DFT results

crystal, space group, theory, result
TaYON2, "P1, triclinic", r2SCAN meta-GGA, nearest neighbours (Ta–N) 1.91 Å; nearest neighbours (Ta–O) 2.10 Å; nearest neighbours (Y–O) 2.23 Å; nearest neighbours (Y–N) 2.33 Å
HgRbAsCl6, "P312, trigonal", r2SCAN+rVV10, nearest neighbours (As–Cl) 2.51 Å; nearest neighbours (Hg–Cl) 2.67 Å; nearest neighbours (Rb–Cl) 3.23 Å
CrMn4Se8, "R-3m, rhombohedral", r2SCAN meta-GGA, nearest neighbours (Mn–Se) 2.52 Å; nearest neighbours (Cr–Se) 2.56 Å
AlZnNi2, "P4/mmm, tetragonal", r2SCAN meta-GGA, nearest neighbours (Ni–Al) 2.47 Å; nearest neighbours (Ni–Zn) 2.47 Å
PtNi8Zr3, "R3m, rhombohedral", r2SCAN meta-GGA, nearest neighbours (Ni–Ni) 2.37 Å; nearest neighbours (Zr–Ni) 2.69 Å; nearest neighbours (Ni–Pt) 2.77 Å
Sn3AuCa4, "Pmm2, orthorhombic", r2SCAN meta-GGA, nearest neighbours (Au–Sn) 2.81 Å; nearest neighbours (Sn–Sn) 2.90 Å; nearest neighbours (Ca–Au) 3.07 Å; nearest neighbours (Ca–Sn) 3.23 Å
OsCdCa2O6, "R3, rhombohedral", r2SCAN meta-GGA, nearest neighbours (Os–O) 1.91 Å; nearest neighbours (Cd–O) 2.20 Å; nearest neighbours (Ca–O) 2.27 Å
CsSmSe4, P4/nbm, r2SCAN+rVV10, nearest neighbours (Se–Se) 2.40 Å; nearest neighbours (Sm–Se) 3.02 Å; nearest neighbours (Cs–Se) 3.68 Å
Mg3ZrCu8, P3m1, r2SCAN meta-GGA, nearest neighbours (Cu–Cu) 2.43 Å; nearest neighbours (Mg–Cu) 2.81 Å; nearest neighbours (Zr–Cu) 2.88 Å
Cu2Se, P43212, r2SCAN meta-GGA, nearest neighbours (Cu–Se) 2.38 Å
AlV3, "Fm-3m, cubic", r2SCAN meta-GGA, nearest neighbours (V–Al) 2.64 Å; nearest neighbours (V–V) 2.64 Å
CoNi2Na2O6, "C2/m, monoclinic", r2SCAN+U, nearest neighbours (Co–O) 1.86 Å; nearest neighbours (Ni–O) 1.88 Å; nearest neighbours (Na–O) 2.33 Å
BiGaPd2Zr2, "I-42d, tetragonal", r2SCAN meta-GGA, nearest neighbours (Zr–Pd) 2.64 Å; nearest neighbours (Pd–Ga) 2.69 Å; nearest neighbours (Pd–Bi) 2.79 Å
NiCoNb4, "I422, tetragonal", r2SCAN meta-GGA, nearest neighbours (Co–Ni) 2.46 Å; nearest neighbours (Nb–Co) 2.62 Å
FeAgGdBaO5, "P4mm, tetragonal", r2SCAN+U, nearest neighbours (Fe–O) 1.83 Å; nearest neighbours (Ag–O) 2.02 Å; nearest neighbours (Gd–O) 2.43 Å; nearest neighbours (Ba–O) 2.87 Å
Ag3RuSc10, "P63/mmc, hexagonal", r2SCAN meta-GGA, nearest neighbours (Sc–Ru) 2.58 Å; nearest neighbours (Sc–Ag) 2.86 Å
Ga2Pt2Ti3, "C2/m, monoclinic", r2SCAN meta-GGA, nearest neighbours (Ga–Ga) 2.45 Å; nearest neighbours (Pt–Ga) 2.56 Å; nearest neighbours (Ti–Pt) 2.58 Å; nearest neighbours (Ti–Ga) 2.79 Å
RbCrPuO6, P21, r2SCAN meta-GGA, nearest neighbours (Cr–O) 1.63 Å; nearest neighbours (Pu–O) 1.78 Å; nearest neighbours (Rb–O) 2.78 Å
Bi2AuBa6I3, "C2/m, monoclinic", r2SCAN+rVV10, nearest neighbours (Ba–Au) 3.16 Å; nearest neighbours (Ba–Bi) 3.42 Å; nearest neighbours (Ba–I) 3.66 Å
Tl2NbBr6, P21/c, r2SCAN+rVV10, nearest neighbours (Nb–Br) 2.54 Å; nearest neighbours (Tl–Br) 3.30 Å
IrPCl2, "P3m1, trigonal", r2SCAN+rVV10, nearest neighbours (P–Cl) 2.02 Å; nearest neighbours (Ir–P) 2.25 Å; nearest neighbours (Ir–Cl) 2.59 Å
Co2Sr2O5, "C2, monoclinic", r2SCAN+U, nearest neighbours (Co–O) 1.76 Å; nearest neighbours (Sr–O) 2.46 Å
Zn3NiTi2, "P6/mmm, hexagonal", r2SCAN meta-GGA, nearest neighbours (Ni–Zn) 2.40 Å; nearest neighbours (Ti–Zn) 2.78 Å; nearest neighbours (Ti–Ti) 2.79 Å
CoGdB4, "Pbam, orthorhombic", r2SCAN meta-GGA, nearest neighbours (B–B) 1.70 Å; nearest neighbours (Co–B) 2.21 Å; nearest neighbours (Gd–B) 2.60 Å